Simulation summary

rhombohedral Al<sub>2</sub>Hf<sub>5</sub>N<sub>3</sub> (space group R-3m, rhombohedral)
functional: r2SCAN
unit cell volume (hexagonal axes, 30 atoms): 444.0 Å³

Sr2BiH2 (space group I4/mmm)
functional: PBEsol
unit cell volume: 226.1 Å³
number of atoms in the cell: 10

monoclinic CoIr<sub>2</sub>Zr (space group C2/m, monoclinic)
functional: PBEsol
unit cell volume: 114.9 Å³
number of formula units Z: 2

VMoCr₂N₄ (space group P3m1)
functional: HSEsol+SOC
unit cell volume: 66.62 Å³
number of formula units Z: 1

rock-salt rubidium bromide
functional: PET-MAD (a learned potential that was trained on r2SCAN), at its own relaxed structure and not DFT's
unit cell volume: 333.3 Å³
number of formula units Z: 4

rhombohedral BiPbSbB<sub>2</sub>O<sub>7</sub> (space group R3, rhombohedral)
functional: MACE-MPA-0 (machine-learned potential)
unit cell volume (hexagonal axes, Z = 3): 501.8 Å³

Al2SSe2 (space group Imm2)
functional: PBEsol
unit cell volume (Z = 2): 236.4 Å³

Li2DyErSe4 (space group R-3m)
functional: r2SCAN+rVV10
unit cell volume (hexagonal axes, Z = 3): 540.7 Å³

YAu5 (space group P4/mmm)
functional: optB88-vdW
unit cell volume (Z = 1): 118.7 Å³

orthorhombic PdCrAs (space group Pnma, orthorhombic)
functional: PET-OMat-S (machine-learned potential)
unit cell volume (Z = 4): 188.5 Å³

trigonal Sn<sub>2</sub>BaAsN (space group P3m1, trigonal)
functional: r2SCAN
unit cell volume (5 atoms): 142.4 Å³

rhombohedral Ga<sub>3</sub>InSb<sub>4</sub> (space group R3m, rhombohedral)
functional: CAM-B3LYP
unit cell volume (hexagonal axes): 725.2 Å³
number of formula units Z: 3
volume per atom: 30.22 Å³

monoclinic Ni<sub>2</sub>PtIrSi<sub>4</sub> (space group Pm, monoclinic)
functional: BLYP
unit cell volume (8 atoms): 115.4 Å³
volume per atom: 14.43 Å³

rhombohedral MnAuC<sub>2</sub>O<sub>6</sub> (space group R-3, rhombohedral)
functional: MACE-MPA-0 (machine-learned potential)
unit cell volume (hexagonal axes, Z = 3): 351.7 Å³
volume per atom: 11.72 Å³

orthorhombic AuLu (space group Cmcm, orthorhombic)
functional: r2SCAN
unit cell volume: 177.8 Å³
number of formula units Z: 4
volume per atom: 22.22 Å³

monoclinic BiCa<sub>2</sub>F (space group P2<sub>1</sub>/c, monoclinic)
functional: r2SCAN+rVV10
unit cell volume: 414.9 Å³
number of atoms in the cell: 16
volume per atom: 25.93 Å³

cubic In<sub>4</sub>MgP<sub>4</sub>O (space group P-43m, cubic)
functional: MACE-MPA-0 (machine-learned potential)
unit cell volume: 209.3 Å³
number of formula units Z: 1
volume per atom: 20.93 Å³

orthorhombic VTiNb<sub>2</sub>O<sub>8</sub> (space group Pmmm, orthorhombic)
functional: PET-OMat-S (machine-learned potential)
unit cell volume (Z = 1): 138.7 Å³

TaVMoSi6 (space group P2)
functional: PBE
unit cell volume: 123.9 Å³
number of formula units Z: 1
volume per atom: 13.77 Å³

SC16 gallium(III) arsenide
functional: HSE06
unit cell volume: 337.5 Å³
number of formula units Z: 8

monoclinic LaCa<sub>4</sub>B<sub>3</sub>O<sub>10</sub> (space group Cm, monoclinic)
functional: r2SCAN
unit cell volume: 465.0 Å³
number of atoms in the cell: 36
volume per atom: 12.92 Å³

tetragonal SnBeCu<sub>2</sub>Te<sub>4</sub> (space group I-4, tetragonal)
functional: r2SCAN+rVV10
unit cell volume (Z = 2): 426.4 Å³
volume per atom: 26.65 Å³

monoclinic CrLi<sub>2</sub>O<sub>3</sub> (space group Cc, monoclinic)
functional: PBE
unit cell volume (24 atoms): 201.0 Å³
volume per atom: 8.373 Å³

KSbSeTe (space group R3m)
functional: r2SCAN
unit cell volume (hexagonal axes): 389.8 Å³
number of formula units Z: 3

Cd3HgTe4 (space group Amm2)
functional: PET-MAD-S 1.6 (machine-learned potential)
unit cell volume: 595.4 Å³
number of formula units Z: 2
volume per atom: 37.21 Å³

tetragonal scandium orthotantalate (space group P-4m2, tetragonal)
functional: PET-OMat-S (machine-learned potential)
unit cell volume: 64.92 Å³
number of formula units Z: 1

monoclinic FeMn<sub>2</sub>Sr<sub>8</sub>N<sub>8</sub> (space group C2/m, monoclinic)
functional: r2SCAN
unit cell volume (38 atoms): 719.3 Å³

tetragonal ordered CdSe<sub>0.8</sub>S<sub>0.2</sub> (space group I-4, tetragonal)
functional: r2SCAN+rVV10
unit cell volume (20 atoms): 553.6 Å³

tetragonal PbSbO<sub>2</sub>I (space group I4mm, tetragonal)
functional: HSE06
unit cell volume (10 atoms): 215.0 Å³

orthorhombic VTi<sub>2</sub>Si<sub>5</sub>Sb (space group Pmmn, orthorhombic)
functional: r2SCAN
unit cell volume: 267.7 Å³
number of atoms in the cell: 18

Sn6S5Se (space group P-3m1)
functional: r2SCAN+SOC
unit cell volume (12 atoms): 298.4 Å³

Zr6NiTe2 (space group P-62m)
functional: SevenNet-0 (machine-learned potential)
unit cell volume (Z = 1): 192.3 Å³